Simulation summary

Compound, Symmetry, Functional, Remark, Result
RbFe2(PO4)2, I-4, DFT-r2SCAN, -, max. atomic moment 3.54 Bohr magnetons; saturation magnetic polarisation Js 0.00 T; Fermi-level spin polarization magnitude 0.0 %; energy by which FM order is favored over the best competing order -10 meV per magnetic atom
RbNi3Te3, Fmmm, r2SCAN+rVV10, the magnetic order is undecided, max. atomic moment 0.53 Bohr magnetons; saturation magnetic polarisation Js 0.11 T; Fermi-level spin polarization magnitude 31 %; energy by which FM order is favored over the best competing order 0.0 meV per magnetic atom
copper chromium hafnium selenide (CuCrHfSe4), "Imma, #74", DFT-r2SCAN, -, max. atomic moment 2.95 Bohr magnetons; saturation magnetic polarisation Js 0.00 T; energy by which FM order is favored over the best competing order -10 meV per magnetic atom
intermetallic ZrMnNi4, "F-43m, #216", DFT-r2SCAN, -, max. atomic moment 3.98 Bohr magnetons; saturation magnetic polarisation Js 0.78 T; Fermi-level spin polarization magnitude 44 %; energy by which FM order is favored over the best competing order 80.3 meV per magnetic atom
calcium manganese nickel arsenide (CaMnNi4As4), "I-4m2, #119", r2SCAN+rVV10, -, max. atomic moment 3.83 Bohr magnetons; saturation magnetic polarisation Js 0.00 T; Fermi-level spin polarization magnitude 0.0 %; energy by which FM order is favored over the best competing order -32 meV per magnetic atom
lithium iron aluminum silicide (LiFeAlSi), "F-43m, #216", DFT-r2SCAN, -, max. atomic moment 1.64 Bohr magnetons; saturation magnetic polarisation Js 0.00 T; Fermi-level spin polarization magnitude 0.0 %; energy by which FM order is favored over the best competing order -35 meV per magnetic atom
cesium chromium arsenide (CsCrAs), "P4/nmm, #129", DFT-r2SCAN, -, max. atomic moment 3.49 Bohr magnetons; saturation magnetic polarisation Js 0.40 T; Fermi-level spin polarization magnitude 98 %; energy by which FM order is favored over the best competing order 14 meV per magnetic atom
Gd8C8Br3, "Pmm2, #25", r2SCAN+rVV10, -, max. atomic moment 6.91 Bohr magnetons; saturation magnetic polarisation Js 0.00 T; Fermi-level spin polarization magnitude 0.0 %; energy by which FM order is favored over the best competing order -19 meV per magnetic atom
intermetallic LiNi3, "Pm-3m, #221", DFT-r2SCAN, -, max. atomic moment 0.62 Bohr magnetons; saturation magnetic polarisation Js 0.45 T; Fermi-level spin polarization magnitude 63 %; energy by which FM order is favored over the best competing order 51 meV per magnetic atom
ThCo, R-3m, DFT-r2SCAN, -, max. atomic moment 0.54 Bohr magnetons; saturation magnetic polarisation Js 0.00 T; Fermi-level spin polarization magnitude 0.0 %; energy by which FM order is favored over the best competing order -5.6 meV per magnetic atom
CaCeGa4, P6/mmm, DFT-r2SCAN, the magnetic order is undecided, max. atomic moment 0.95 Bohr magnetons; saturation magnetic polarisation Js 0.00 T; Fermi-level spin polarization magnitude 0.0 %; energy by which FM order is favored over the best competing order -3 meV per magnetic atom
K2MoO3F, "I4mm, #107", DFT-r2SCAN, -, max. atomic moment 0.33 Bohr magnetons; saturation magnetic polarisation Js 0.00 T; Fermi-level spin polarization magnitude 0.0 %; energy by which FM order is favored over the best competing order -15 meV per magnetic atom
YMoIBr5, "F222, #22", r2SCAN+rVV10, -, max. atomic moment 2.16 Bohr magnetons; saturation magnetic polarisation Js 0.00 T; energy by which FM order is favored over the best competing order -6 meV per magnetic atom
Ni2CoTeO6, "R3, #146", r2SCAN+U, -, max. atomic moment 2.59 Bohr magnetons; saturation magnetic polarisation Js 0.00 T; energy by which FM order is favored over the best competing order -12 meV per magnetic atom
Rb3Ba4O, P4/mmm, r2SCAN+rVV10, -, max. atomic moment 0.07 Bohr magnetons; saturation magnetic polarisation Js 0.03 T; Fermi-level spin polarization magnitude 25 %
Al4CrO5(OH)5, Cm, r2SCAN+rVV10, -, max. atomic moment 2.40 Bohr magnetons; saturation magnetic polarisation Js 0.00 T; energy by which FM order is favored over the best competing order -2 meV per magnetic atom